{"compound": "LaYAuSi3", "space_group": "Fmmm, No. 69", "method": "r2SCAN meta-GGA", "energy above the hull (EAH) [meV atom⁻¹]": 8, "cohesive energy (E_coh) [eV/atom]": 5.11, "DOS at the Fermi level [per eV per atom]": 0.31, "bare linear specific-heat coefficient γb [mJ/(mol K²)]": 4.38, "ρ [g cm⁻³]": 6.65, "formation energy per atom including spin-orbit coupling [eV/atom]": -0.886}
{"compound": "ScCu2Zn", "space_group": "P6_3/mmc, No. 194", "method": "r2SCAN meta-GGA", "energy above the hull (EAH) [meV atom⁻¹]": 6, "cohesive energy (E_coh) [eV/atom]": 3.60, "DOS at the Fermi level [per eV per atom]": 0.61, "bare linear specific-heat coefficient γb [mJ/(mol K²)]": 5.80, "ρ [g cm⁻³]": 6.55}
{"compound": "MnAuSb", "space_group": "F-43m", "method": "r2SCAN meta-GGA", "energy above the hull (EAH) [meV atom⁻¹]": 115, "cohesive energy (E_coh) [eV/atom]": 3.18, "DOS at the Fermi level [per eV per atom]": 0.33, "bare linear specific-heat coefficient γb [mJ/(mol K²)]": 2.37, "ρ [g cm⁻³]": 9.76, "formation energy per atom including spin-orbit coupling [eV/atom]": -0.111}
{"compound": "Sr2Pd4AgGa3", "space_group": "P-4m2, No. 115", "method": "r2SCAN meta-GGA", "energy above the hull (EAH) [meV atom⁻¹]": 63, "cohesive energy (E_coh) [eV/atom]": 3.80, "DOS at the Fermi level [per eV per atom]": 0.47, "bare linear specific-heat coefficient γb [mJ/(mol K²)]": 11.0, "ρ [g cm⁻³]": 7.52}
{"compound": "TbCoGa5", "space_group": "P4/mmm", "method": "r2SCAN meta-GGA", "energy above the hull (EAH) [meV atom⁻¹]": 0.0, "DOS at the Fermi level [per eV per atom]": 0.26, "bare linear specific-heat coefficient γb [mJ/(mol K²)]": 4.27, "ρ [g cm⁻³]": 7.94}
{"compound": "Rh6Zn5Al", "space_group": "Cmmm, No. 65", "method": "r2SCAN meta-GGA", "energy above the hull (EAH) [meV atom⁻¹]": 0.0, "cohesive energy (E_coh) [eV/atom]": 4.22, "DOS at the Fermi level [per eV per atom]": 0.38, "bare linear specific-heat coefficient γb [mJ/(mol K²)]": 10.9, "ρ [g cm⁻³]": 10.13}
{"compound": "HfZnIn", "space_group": "P-6m2, No. 187", "method": "r2SCAN meta-GGA", "energy above the hull (EAH) [meV atom⁻¹]": 70, "cohesive energy (E_coh) [eV/atom]": 3.61, "DOS at the Fermi level [per eV per atom]": 0.32, "bare linear specific-heat coefficient γb [mJ/(mol K²)]": 2.22, "ρ [g cm⁻³]": 10.43, "formation energy per atom including spin-orbit coupling [eV/atom]": -0.202}
{"compound": "nickel digermanide (NiGe2)", "space_group": "Fm-3m, No. 225", "method": "r2SCAN meta-GGA", "energy above the hull (EAH) [meV atom⁻¹]": 63, "cohesive energy (E_coh) [eV/atom]": 4.25, "DOS at the Fermi level [per eV per atom]": 0.34, "bare linear specific-heat coefficient γb [mJ/(mol K²)]": 2.40, "ρ [g cm⁻³]": 7.39}
{"compound": "KCuPaSe4", "space_group": "P2_1/m, No. 11", "method": "r2SCAN+rVV10", "energy above the hull (EAH) [meV atom⁻¹]": 0.0, "cohesive energy (E_coh) [eV/atom]": 4.45, "DOS at the Fermi level [per eV per atom]": 0.12, "bare linear specific-heat coefficient γb [mJ/(mol K²)]": 2.03, "ρ [g cm⁻³]": 6.20, "formation energy per atom including spin-orbit coupling [eV/atom]": -1.215}
{"compound": "Ag5TeO6", "space_group": "C2/m, No. 12", "method": "r2SCAN meta-GGA", "energy above the hull (EAH) [meV atom⁻¹]": 12, "cohesive energy (E_coh) [eV/atom]": 3.28, "DOS at the Fermi level [per eV per atom]": 0.21, "bare linear specific-heat coefficient γb [mJ/(mol K²)]": 5.9, "ρ [g cm⁻³]": 7.79, "formation energy per atom including spin-orbit coupling [eV/atom]": -0.471}
{"compound": "Ca2RhAgN", "space_group": "P4/mmm, No. 123", "method": "r2SCAN meta-GGA", "energy above the hull (EAH) [meV atom⁻¹]": 10, "cohesive energy (E_coh) [eV/atom]": 4.06, "DOS at the Fermi level [per eV per atom]": 0.39, "bare linear specific-heat coefficient γb [mJ/(mol K²)]": 4.55, "ρ [g cm⁻³]": 5.29}
{"compound": "La4AuPTe2", "space_group": "P2/m", "method": "r2SCAN+rVV10", "energy above the hull (EAH) [meV atom⁻¹]": 62, "cohesive energy (E_coh) [eV/atom]": 5.23, "DOS at the Fermi level [per eV per atom]": 0.76, "bare linear specific-heat coefficient γb [mJ/(mol K²)]": 14.40, "ρ [g cm⁻³]": 6.91, "formation energy per atom including spin-orbit coupling [eV/atom]": -1.583}